Simulation summary

At the DFT (r2SCAN) level, a (112)-oriented surface of orthorhombic BaIn2Pt in Cmcm, No. 63 shows a vacuum work function of 3.24 eV.
According to r2SCAN+rVV10, Sr3Bi2Te2S4 in R-3m has a me* of 0.26 m₀.
According to r2SCAN+rVV10 with HSE06 band edges, ZrSe2 on Mo0.75W0.25Te2 (remark: unreliable, as it has next to no gap) has a CBO (ZrSe2 − Mo0.75W0.25Te2) of -1.097 eV.
According to r2SCAN+rVV10, rhombohedral CaCl6GeTl2 in R-3, No. 148 has a me* of 1.10 m₀.
According to DFT (r2SCAN), tetragonal ErPt2Si2 in I4/mmm, No. 139 has a CIE 1976 lightness of 76, a color coordinate a* of -1, a colour coordinate b* of 6 and a metric chroma C*ab of 6.
At the DFT (r2SCAN) level, tetragonal Au6InSn in I4/mmm, No. 139 shows a principal EFG component Vzz at the In site of -10.6 ×10²¹ V/m², an In-site field-gradient asymmetry parameter of 0.00, an In quadrupolar coupling magnitude of 197 MHz, a highest nuclear quadrupole resonance frequency of indium of 32.9 MHz, a principal EFG component Vzz at the Sn site of -13.8 ×10²¹ V/m² and a Sn-site field-gradient asymmetry parameter of 0.00.
According to DFT (r2SCAN), tetragonal AlRu2Sn in P4/mmm, No. 123 has a width of the hyperbolic frequency range of 0.00 eV and an avg. Im ε_inter for λ from 800 to 2500 nm of 3.7.
At the DFT (r2SCAN) level, ZrNiAl-type LaPdSn shows a K0 of 88 GPa.